Computed values

CaCdO2 [P4/mmm]; SevenNet-l3i5 (machine-learned potential); volume of the unit cell (Z = 1) 59.12 Å³
Na₂AgAuTe₂ [No. 187]; N12; volume of the unit cell 158.3 Å³; number of atoms in the cell 6; volume per atom 26.38 Å³
Nb₂Co [No. 140]; DFT (r2SCAN); volume of the unit cell 184.7 Å³; number of formula units Z 4
NaLiGeF₆ [No. 149]; DFT-PBEsol; volume of the unit cell 109.8 Å³; number of atoms in the cell 9
LaSbO₄ [No. 88]; r2SCAN+D3(BJ); volume of the unit cell 341.5 Å³; number of formula units Z 4; volume per atom 14.23 Å³
InSb [No. 129]; r2SCAN+D4 (remark: doubtful: it relaxed to a cell whose proportions differ from the given one's by over 8%); volume of the unit cell (Z = 2) 116.9 Å³
OsB [No. 187]; PET-OMAD-S (machine-learned potential); volume of the unit cell 20.41 Å³; number of atoms in the cell 2
Hf2MoSe2Te4 [P3m1]; r2SCAN+rVV10; volume of the unit cell 251.2 Å³; number of atoms in the cell 9
Ag₂SnTe₃ [No. 71]; r2SCAN+rVV10; volume of the unit cell (12 atoms) 314.4 Å³; volume per atom 26.20 Å³
Hf2NbN3 [Immm]; SevenNet-l3i5 (machine-learned potential); volume of the unit cell (Z = 2) 137.8 Å³; volume per atom 11.48 Å³
IrGaS [Pmn21]; PET-OMat-S (machine-learned potential); volume of the unit cell (Z = 2) 99.98 Å³
Fr₂NaGaF₆ [No. 225]; DFT (r2SCAN); volume of the unit cell (40 atoms) 689.1 Å³; volume per atom 17.23 Å³
Zn₃Hg₂Te₅ [No. 160]; Stillinger-Weber (force field); volume of the unit cell (hexagonal axes) 911.1 Å³; number of formula units Z 3
GaAlB₂P₄ [No. 25]; rev-vdW-DF2; volume of the unit cell 131.2 Å³; number of formula units Z 1
Er₄Os₇Ge₆ [No. 229]; DFT (r2SCAN); volume of the unit cell (34 atoms) 569.2 Å³
Rb2Na2Ag2SbP [Pm]; DFT-PBEsol; volume of the unit cell 227.1 Å³; number of formula units Z 1